At the r2SCAN+rVV10 level, Ca2LaYSe4 in P2/m shows an absorption cross section per unit volume of a small sphere in water from 400 to 700 nm of 11 μm²/μm³ and an absorption cross section per unit volume of a small sphere in water from 700 to 1350 nm of 30 μm²/μm³.

According to DFT (r2SCAN), MoNi2Rh in Pmm2 has an absorption cross section per unit volume of a small sphere in water from 400 to 700 nm of 6.5 μm²/μm³ and an absorption cross section per unit volume of a small sphere in water from 700 to 1350 nm of 2.6 μm²/μm³.

At the DFT (r2SCAN) level, Hf4TaC5 in R-3m shows an absorption cross section per unit volume of a small sphere in water from 400 to 700 nm of 14 μm²/μm³ and an absorption cross section per unit volume of a small sphere in water from 700 to 1350 nm of 9.4 μm²/μm³.

At the DFT (r2SCAN) level, Nb3Mo intermetallic in #123 shows an absorption cross section per unit volume of a small sphere in water from 400 to 700 nm of 11 μm²/μm³ and an absorption cross section per unit volume of a small sphere in water from 700 to 1350 nm of 4.2 μm²/μm³.

At the DFT (r2SCAN) level, Y8Ge3PS4 in R-3m shows an absorption cross section per unit volume of a small sphere in water from 400 to 700 nm of 15 μm²/μm³ and an absorption cross section per unit volume of a small sphere in water from 700 to 1350 nm of 6.5 μm²/μm³.

At the DFT (r2SCAN) level, TiPd4Cu5 intermetallic in #2 shows an absorption cross section per unit volume of a small sphere in water from 400 to 700 nm of 13 μm²/μm³ and an absorption cross section per unit volume of a small sphere in water from 700 to 1350 nm of 3.6 μm²/μm³.

At the DFT (r2SCAN) level, YRuSn3 in I4mm shows an absorption cross section per unit volume of a small sphere in water from 400 to 700 nm of 14 μm²/μm³ and an absorption cross section per unit volume of a small sphere in water from 700 to 1350 nm of 4.1 μm²/μm³.

At the DFT (r2SCAN) level, Nb14MoRh intermetallic in #123 shows an absorption cross section per unit volume of a small sphere in water from 400 to 700 nm of 12 μm²/μm³ and an absorption cross section per unit volume of a small sphere in water from 700 to 1350 nm of 3.5 μm²/μm³.